DFT results

V3Ni2 (I4/mmm) (-1% uniaxial strain along [001]) was studied in HSE06 hybrid DFT, where its calculated electronic band gap equals 0.0 eV.
Na6CaBr8 (Fm-3m) was studied in r²SCAN+rVV10, where its mean Bader atomic volume of sodium equals 9.5 Å3, its mean Bader atomic volume of calcium equals 13.4 Å3 and its mean Bader atomic volume of bromine equals 42.2 Å3.
HgCdSeTe (P-4m2) was studied in r2SCAN meta-GGA (remark: doubtful: the gap is so narrow that the bands may be crossed or inverted), where its calculated minimum direct band gap equals 0.091 eV.
Within DFT (PBEsol), GdPdCd (P-62m) is found to have a density of states N(E) averaged over approximately E_F ± 0.4 eV of 1.017 states/eV per atom, a spin polarization near E_F of -32.04 % and a max. atomic spin moment m_s of 7.031 Bohr magnetons.
As vacancy in Ca3Al2As4 (C2/c) (site 8f at 0.15 0.09 0.94) was studied in HSE06 hybrid DFT (remark: further charges may be stable), where its (+/0) thermodynamic transition level above the valence band edge equals 1.08 eV, its (+/0) thermodynamic transition level below the conduction band edge equals 0.65 eV, its (0/-) thermodynamic transition level above the valence band edge equals 1.26 eV, its (0/-) thermodynamic transition level below the conduction band edge equals 0.47 eV, its (-/3-) thermodynamic transition level above the valence band edge equals 1.68 eV and its (-/3-) thermodynamic transition level below the conduction band edge equals 0.05 eV.
Within r2SCAN meta-GGA, LiSr2CuAs2 (P-6m2) is found to have an absolute value of eQV_zz/h at the strontium nucleus of 13.1 MHz, a frequency of the uppermost Sr NQR line of 2.19 MHz, a V_zz(Cu) of 9.08 ×10²¹ V/m², a quadrupole asymmetry parameter for copper of 0.00, an absolute value of eQV_zz/h at the copper nucleus of 48.3 MHz and a frequency of the uppermost Cu NQR line of 24.1 MHz.
Within r2SCAN meta-GGA, NbPd6Bi (P4/mmm) is found to have a K_0 of 160 GPa.
Within DFT (PBE), spinel zinc cobaltite is found to have a formation energy from the elements of -1.2 eV/atom.
ZnAl2GeSb4 (I-42m) (temperature: 600, bands: hse06, carriers: electrons, doping: 19) was studied in r²SCAN's bands fitted to HSE06's (with spin-orbit coupling), where its E_g used (HSE06+SOC) equals 0.64 eV.
Within HSE06 hybrid DFT, NiAs-type nickel polonide is found to have a calculated electronic band gap of 0.0 eV.
AgPd2S3 (P-3m1) was studied in r2SCAN meta-GGA, where its shear modulus μ equals 21.9 GPa, its Young's modulus E equals 59.2 GPa, its Poisson's ratio equals 0.35, its crystallographic density D_x equals 6.26 g cm⁻³, its modulus of hydrostatic compression equals 66.2 GPa and its A_U equals 1.3.
Within r2SCAN meta-GGA, Co8Ir (I4/mmm) is found to have a reflectance at the dip of 57 %.
Within r2SCAN meta-GGA, La3AuO6 (P2/m) is found to have a shear modulus μ of 45.2 GPa, a Young's modulus E of 121 GPa, a Poisson's ratio of 0.34, a crystallographic density D_x of 7.59 g cm⁻³, a modulus of hydrostatic compression of 116 GPa and an A_U of 2.4.
Within r²SCAN, of the electrons alone, at long wavelengths, CuAu-ordered GaAlAs2 is found to have a birefringence of 0.001 and an optical refractive index of 3.108.
Within r2SCAN meta-GGA, ZrCuAuIn (F-43m) is found to have an interband imaginary permittivity ε″ at 3 eV of 16 and an interband imaginary permittivity ε″ at 5 eV of 12.
Rb2PbI2Br2 (I4/mmm) was studied in r²SCAN+rVV10, where its average QTAIM charge of Rb equals 0.87 e, its average QTAIM charge of Pb equals 1.11 e, its average QTAIM charge of I equals -0.72 e and its average QTAIM charge of Br equals -0.70 e.